Simulation summary

According to DFT (r2SCAN), Ti8Rh3Pd [#123] has a mean Bader basin volume V_Bader of Rh of 21.1 Å^3 and a mean Bader basin volume V_Bader of Pd of 21.3 Å^3.

At the r²SCAN+U level, MgNiCoO4 [Imma] shows a mean Bader basin volume V_Bader of Mg of 5.2 Å^3, a mean Bader basin volume V_Bader of Ni of 7.6 Å^3, a mean Bader basin volume V_Bader of Co of 7.1 Å^3 and a mean Bader basin volume V_Bader of O of 12.0 Å^3.

According to DFT (r2SCAN), Ca13Pt2 [#2] has a mean Bader basin volume V_Bader of Ca of 33.1 Å^3 and a mean Bader basin volume V_Bader of Pt of 68.5 Å^3.

According to r²SCAN+rVV10, BaBiCuTe3 [#11] has a mean Bader basin volume V_Bader of Ba of 28.6 Å^3, a mean Bader basin volume V_Bader of Bi of 25.6 Å^3, a mean Bader basin volume V_Bader of Cu of 15.7 Å^3 and a mean Bader basin volume V_Bader of Te of 42.4 Å^3.

At the r²SCAN+U level, Li2MnV(PO4)2F2 [#2] shows a mean Bader basin volume V_Bader of Li of 3.2 Å^3, a mean Bader basin volume V_Bader of Mn of 7.8 Å^3, a mean Bader basin volume V_Bader of V of 7.7 Å^3, a mean Bader basin volume V_Bader of P of 2.8 Å^3, a mean Bader basin volume V_Bader of O of 15.0 Å^3 and a mean Bader basin volume V_Bader of F of 13.3 Å^3.

According to DFT (r2SCAN), Hf5TaRu4 [#123] has a mean Bader basin volume V_Bader of Hf of 13.5 Å^3, a mean Bader basin volume V_Bader of Ta of 22.8 Å^3 and a mean Bader basin volume V_Bader of Ru of 21.1 Å^3.

According to DFT (r2SCAN), SrPd2AsP [#107] has a mean Bader basin volume V_Bader of Sr of 17.4 Å^3, a mean Bader basin volume V_Bader of Pd of 18.6 Å^3, a mean Bader basin volume V_Bader of As of 20.8 Å^3 and a mean Bader basin volume V_Bader of P of 18.3 Å^3.

According to DFT (r2SCAN), InHf3F15 [#167] has a mean Bader basin volume V_Bader of In of 11.1 Å^3, a mean Bader basin volume V_Bader of Hf of 9.1 Å^3 and a mean Bader basin volume V_Bader of F of 12.9 Å^3.

At the r²SCAN+rVV10 level, HoTe2O5Cl [#2] shows a mean Bader basin volume V_Bader of Ho of 12.6 Å^3, a mean Bader basin volume V_Bader of Te of 17.7 Å^3, a mean Bader basin volume V_Bader of Cl of 28.8 Å^3 and a mean Bader basin volume V_Bader of O of 13.7 Å^3.

At the DFT (r2SCAN) level, MnFeCo6 [#38] shows a mean Bader basin volume V_Bader of Mn of 10.5 Å^3, a mean Bader basin volume V_Bader of Fe of 10.9 Å^3 and a mean Bader basin volume V_Bader of Co of 11.6 Å^3.

According to DFT (r2SCAN), BaMnS3 [#62] has a mean Bader basin volume V_Bader of Ba of 26.2 Å^3, a mean Bader basin volume V_Bader of Mn of 8.9 Å^3 and a mean Bader basin volume V_Bader of S of 25.9 Å^3.

According to DFT (r2SCAN), Ta6NbMo2 [#12] has a mean Bader basin volume V_Bader of Ta of 17.4 Å^3, a mean Bader basin volume V_Bader of Nb of 16.2 Å^3 and a mean Bader basin volume V_Bader of Mo of 18.3 Å^3.

According to r²SCAN+rVV10, C32H22F2N6NiS4 [#2] has a mean Bader basin volume V_Bader of Ni of 14.5 Å^3, a mean Bader basin volume V_Bader of C of 9.9 Å^3, a mean Bader basin volume V_Bader of N of 19.1 Å^3, a mean Bader basin volume V_Bader of H of 6.1 Å^3, a mean Bader basin volume V_Bader of S of 28.0 Å^3 and a mean Bader basin volume V_Bader of F of 15.5 Å^3.

According to r²SCAN+rVV10, Zn2InF8 [P-1] has a mean Bader basin volume V_Bader of Zn of 8.4 Å^3, a mean Bader basin volume V_Bader of In of 11.0 Å^3 and a mean Bader basin volume V_Bader of F of 13.9 Å^3.

At the r²SCAN+U+rVV10 level, CaFe2Cl8 [C2/c] shows a mean Bader basin volume V_Bader of Ca of 13.4 Å^3, a mean Bader basin volume V_Bader of Fe of 11.2 Å^3 and a mean Bader basin volume V_Bader of Cl of 33.0 Å^3.

According to r²SCAN+U+rVV10, Mn3BrCl7 [#156] has a mean Bader basin volume V_Bader of Mn of 10.1 Å^3, a mean Bader basin volume V_Bader of Br of 32.1 Å^3 and a mean Bader basin volume V_Bader of Cl of 28.9 Å^3.

At the r²SCAN+rVV10 level, K2CaCdAs2 [P-4m2] shows a mean Bader basin volume V_Bader of K of 23.9 Å^3, a mean Bader basin volume V_Bader of Ca of 14.3 Å^3, a mean Bader basin volume V_Bader of Cd of 24.7 Å^3 and a mean Bader basin volume V_Bader of As of 43.8 Å^3.

According to DFT (r2SCAN), Y3Ni4Zn2 [#12] has a mean Bader basin volume V_Bader of Y of 16.3 Å^3, a mean Bader basin volume V_Bader of Ni of 18.5 Å^3 and a mean Bader basin volume V_Bader of Zn of 17.3 Å^3.

According to DFT (r2SCAN), Cr2S3 [#2] has a mean Bader basin volume V_Bader of Cr of 9.5 Å^3 and a mean Bader basin volume V_Bader of S of 22.1 Å^3.

According to DFT (r2SCAN), open-framework Si (Si24) has a mean Bader basin volume V_Bader of Si of 20.7 Å^3.

At the DFT (r2SCAN) level, Ti8CuSb2 [#12] shows a mean Bader basin volume V_Bader of Ti of 14.3 Å^3, a mean Bader basin volume V_Bader of Cu of 19.2 Å^3 and a mean Bader basin volume V_Bader of Sb of 28.1 Å^3.

According to r²SCAN+rVV10, La3Au2As4 [C2/m] has a mean Bader basin volume V_Bader of La of 22.1 Å^3, a mean Bader basin volume V_Bader of Au of 23.8 Å^3 and a mean Bader basin volume V_Bader of As of 26.9 Å^3.

According to DFT (r2SCAN), Ba5Ga2Al3Ge [#187] has a mean Bader basin volume V_Bader of Ba of 30.1 Å^3, a mean Bader basin volume V_Bader of Ga of 33.8 Å^3, a mean Bader basin volume V_Bader of Al of 21.7 Å^3 and a mean Bader basin volume V_Bader of Ge of 52.0 Å^3.

According to r²SCAN+rVV10, LaAuSe [P4/nmm] has a mean Bader basin volume V_Bader of La of 20.6 Å^3, a mean Bader basin volume V_Bader of Au of 24.9 Å^3 and a mean Bader basin volume V_Bader of Se of 30.4 Å^3.